## Sn4Si7C [Pm, No. 6]
PET-OMAD-S (machine-learned potential) results
volume of the conventional unit cell: 264.0 Å³
number of formula units Z: 1
volume per atom: 22.00 Å³

## lithium silver neptunium bromide LiAgNpBr6 [P-31c, No. 163]
r2SCAN+U results
unit cell volume: 532.3 Å³
number of formula units Z: 2

## BaAg2SnS4 [I222]
r2SCAN results
volume of the conventional unit cell: 406.4 Å³
number of atoms in the cell: 16

## sinoite (Si2N2O)
MACE-MPA-0 (machine-learned potential) results
cell volume V (20 atoms): 243.9 Å³
volume per atom: 12.20 Å³

## CuCdGe2As4 [I-4]
r2SCAN results
cell volume V: 371.8 Å³
number of atoms in the cell: 16

## SrNi3 [R-3m]
PET-OMat-S (machine-learned potential) results
unit cell volume (hexagonal axes, Z = 3): 218.4 Å³

## rock-salt HfN
revTPSS results
unit-cell volume (Z = 4): 91.80 Å³

## Rh-Cu-Ga compound Rh8Cu3Ga5 [Pm-3m, No. 221]
r2SCAN results
unit cell volume: 210.7 Å³
number of atoms in the cell: 16

## Ba-Cu-Au-Sn compound BaCuAuSn2 [I-4m2, No. 119]
r2SCAN results
unit cell volume: 254.4 Å³
number of atoms in the cell: 10

## Cr3MoS6 [R-3]
r2SCAN results
cell volume (hexagonal axes): 529.2 Å³
number of formula units Z: 3

## Fe2Pt2Cu3 [C2/m]
r2SCAN results
conventional cell volume (Z = 2): 181.4 Å³

## Tl2HgCdInTa3O14 [C2/m, No. 12]
r2SCAN+rVV10 results
cell volume V: 567.2 Å³
number of formula units Z: 2

## rhombohedral LaCuO3
r2SCAN results
unit cell volume (hexagonal axes, 30 atoms): 343.4 Å³

## Cu2HgSiS4 [I-42m]
HSE06 results
cell volume V: 312.2 Å³
number of atoms in the cell: 16
volume per atom: 19.51 Å³

## inverse perovskite Ti3InN
r2SCAN results
volume of the conventional unit cell (5 atoms): 73.75 Å³

## Cu-Zn-Ga compound CuZn3Ga [Cmcm, No. 63]
PET-OMAD-S (machine-learned potential) results
unit cell volume (Z = 4): 282.7 Å³
volume per atom: 14.13 Å³

## HfGaAl [P4/nmm]
vdW-DF-cx results
volume of the unit cell: 103.3 Å³
number of formula units Z: 2

## 3R-NbS2
r2SCAN+D3(BJ)-ATM results
unit-cell volume (hexagonal axes, Z = 3): 177.0 Å³

## Mn3CuO4 [R-3m]
MACE-MPA-0 (machine-learned potential) results
unit-cell volume (hexagonal axes, Z = 3): 265.3 Å³

## Ti4MoC4N [P6_3/mmc, No. 194]
r2SCAN results
unit cell volume: 199.6 Å³
number of atoms in the cell: 20

## NbSi2O6 [C222]
PBE results
unit-cell volume (Z = 2): 300.9 Å³
volume per atom: 16.72 Å³

## Y-Ni-Ga-Al compound YNi4GaAl2 [R-3m, No. 166]
MACE-MPA-0 (machine-learned potential) results
unit cell volume (hexagonal axes): 352.5 Å³
number of formula units Z: 3

## Au-Ag-Sn compound Au2AgSn [Fm-3m, No. 225]
SevenNet-0 (machine-learned potential) results
unit cell volume (16 atoms): 318.2 Å³
volume per atom: 19.88 Å³

## CsAgO [Cmcm]
PBEsol results
unit cell volume: 349.8 Å³
number of formula units Z: 4

## CsK3Se2S4 [Cm, No. 8]
PBEsol results
cell volume: 563.5 Å³
number of formula units Z: 2

## ZrMo2SiC4 [P3m1, No. 156]
SevenNet-l3i5 (machine-learned potential) results
remark: doubtful: it relaxed to a cell whose proportions differ from the given one's by over 8%
volume of the conventional unit cell (Z = 1): 104.8 Å³
volume per atom: 13.10 Å³

## BiCu3S3 [P212121]
r2SCAN results
unit-cell volume (Z = 4): 537.9 Å³
volume per atom: 19.21 Å³

## V2CrH6 [Immm]
PBEsol results
volume of the unit cell (18 atoms): 106.4 Å³
volume per atom: 5.910 Å³

## lanthanum silver nitride LaAgN [P4/nmm, No. 129]
PBEsol results
volume of the conventional unit cell: 107.6 Å³
number of atoms in the cell: 6

## In6WO12 [R-3]
HSE06 results
unit cell volume (hexagonal axes): 702.0 Å³
number of formula units Z: 3

## Pt-Cu compound Pt3Cu4 [R3, No. 146]
EAM (force field) results
cell volume (hexagonal axes): 262.5 Å³
number of formula units Z: 3

## sodium vanadium oxide Na3VO4 [I-43m, No. 217]
r2SCAN results
unit cell volume (16 atoms): 200.6 Å³
volume per atom: 12.54 Å³